Within DFT-r2SCAN, NbIn2O5 (P6_3/mmc, hexagonal) is found to have a mass density of 5.67 g/cm³, an energy relative to the most stable decomposition products of 288 meV per atom, a crystal binding energy relative to isolated atoms of 5.16 eV per atom and a total density of states (TDOS) at EF of 0.05 per eV per atom.

PrKP4O12 (C2/c, monoclinic) was studied in DFT-r2SCAN (remark: 4f levels left out), where its convex hull distance ΔE_hull equals 0.0 meV per atom and its mass density equals 3.31 g/cm³.

Within DFT-r2SCAN, Pd3Se8 (R-3, rhombohedral) is found to have a L* (CIELAB colour) of 70, an a* value of 0.00, a CIE b* of 4 and a CIELAB chroma C* of 4.

Within PET-OMAD-S (machine-learned potential), Sn2GeTe2Se2 (C2/m, monoclinic) is found to have an E_f of -0.22 eV per atom.

Within PBE0, the (F_O + F_O) complex in θ-aluminum oxide (C2/m, monoclinic) is found to have an Eb (positive = bound) for F_O^{•} + F_O^{•} → (F_O–F_O)^{••} of -0.39 eV, an Eb (positive = bound) for F_O′ + F_O^{•} → (F_O–F_O)^{×} of 1.18 eV, an Eb (positive = bound) for F_O′ + F_O^{×} → (F_O–F_O)′ of 1.35 eV and an Eb (positive = bound) for F_O′ + F_O′ → (F_O–F_O)′′ of 0.72 eV.

AgPt4Sr (F-43m, cubic) (constrained to the CaPt4Ag lattice) was studied in DFT-r2SCAN, where its λep equals 0.354 and its electronic mean free path at T = 300 K equals 7.287 nm.

Within r2SCAN+rVV10, C20H12AgN3O3 (P-1) is found to have a mh at 12° to [001] of 17 m₀ and an effective mass of holes at an angle of 17° to [111] of 24 m₀.

P-type carriers in MoSc2Ba3O9 (P-3m1, trigonal) was studied in HSE06+SOC, where its (PF/τ)_max (300 K) equals 26 ×10¹⁰ W/(m K² s), its (PF/τ)_max (600 K) equals 46 ×10¹⁰ W/(m K² s) and its (PF/τ)_max (900 K) equals 56 ×10¹⁰ W/(m K² s).

Within DFT-HSE06, the point defect Sb_Ge in CaGeSiO5 (C2/c, monoclinic) is found to have a transition level (+/−) above Ev of 4.55 eV and a transition level (+/−) below Ec of 1.17 eV.

Within DFT-r2SCAN, ordered Ba0.5Sr0.5PtGa (P-3m1, trigonal) is found to have a Fermi-level DOS projected onto Ba 5d orbitals (per eV per Ba atom) of 0.51, a Fermi-level DOS projected onto Sr 4d orbitals (per eV per Sr atom) of 0.37, a Fermi-level DOS projected onto Pt 5d orbitals (per eV per Pt atom) of 0.22, a Fermi-level DOS projected onto Ga 4s orbitals (per eV per Ga atom) of 0.053 and a Fermi-level DOS projected onto Ga 4p orbitals (per eV per Ga atom) of 0.72.

IrMoTaTi (F-43m, cubic) was studied in SCAN, where its DOS within ~0.2 eV of EF equals 0.239 states/eV per atom and its Fermi-surface average of vF equals 4.630 10⁵ m/s.

Cs2Sb2Se5 (P-1, triclinic) was studied in r2SCAN+rVV10, where its calculated direct gap Eg^dir equals 1.10 eV and its calculated band-gap energy (incl. SOC) equals 0.96 eV.

CdS(0001) contacted by Ir2Si was studied in DFT-r2SCAN, where its γ_int equals 1.08 J/m2.

A (021)-oriented surface of Nb2PS10 (P2_12_12, orthorhombic) (P termination above S, S and 8 S) was studied in r2SCAN+rVV10, where its vertical relaxation of surface phosphorus (negative towards the centre of the slab) equals -0.01 Å.

BeK2Rb2As2 (R-3m, rhombohedral) was studied in r2SCAN+SOC, where its magnitude of the valence-band spin splitting equals 0.00 meV, its spin-splitting parameter α of the valence band equals 0.00 eV Å, its conduction band spin-splitting energy equals 0.00 meV and its SOC-induced spin-splitting parameter α (conduction band) equals 0.00 eV Å.

Within DFT-r2SCAN, GaIr3Zr2 (P6_3/mmc, hexagonal) is found to have an atomic volume of 16.6 Å^3/atom.

Within r2SCAN+rVV10, Mo5Ta (C2/m, monoclinic) is found to have an incompressibility of 268 GPa.

MgBa2Se2F2 (P-4m2, tetragonal) was studied in DFT-PBEsol, where its electron band mass equals 0.34 m₀.

Within DFT-PBEsol, SnCdLi2 (F-43m, cubic) (constrained to the Li2MgSn lattice) is found to have a calculated band-gap energy of 0.00 eV.

Ir2NiScB (P4/mmm, tetragonal) was studied in DFT-r2SCAN, where its mean imaginary part of the interband dielectric function from 800 to 2500 nm equals 29.

Within r2SCAN+rVV10, non-crystalline Hf0.5Lu0.38Al0.12O0.7N0.7 (remark: a learned potential made the glass) is found to have an isochoric specific heat capacity from harmonic phonons at 100 K of 0.115 J g⁻¹ K⁻¹, an isochoric specific heat capacity from harmonic phonons at 150 K of 0.164 J g⁻¹ K⁻¹, an isochoric specific heat capacity from harmonic phonons at 200 K of 0.202 J g⁻¹ K⁻¹, an isochoric specific heat capacity from harmonic phonons at 250 K of 0.232 J g⁻¹ K⁻¹, an isochoric specific heat capacity from harmonic phonons at 300 K of 0.253 J g⁻¹ K⁻¹ and an isochoric specific heat capacity from harmonic phonons at 400 K of 0.281 J g⁻¹ K⁻¹.

A (001)-oriented surface of ZrHo2CaN4 (I-4m2, tetragonal) was studied in DFT-r2SCAN, where its surface energy equals 1.15 J/m2.

Within DFT-r2SCAN, RhNbB3 (Cmcm, orthorhombic) is found to have an incompressibility of 304 GPa.

Within HSE06+SOC, p-type carriers in KMgH3 (potassium magnesium hydride) (Pm-3m, cubic) is found to have a (PF/τ)_max (300 K) of 13 ×10¹⁰ W/(m K² s), a (PF/τ)_max (600 K) of 37 ×10¹⁰ W/(m K² s) and a (PF/τ)_max (900 K) of 67 ×10¹⁰ W/(m K² s).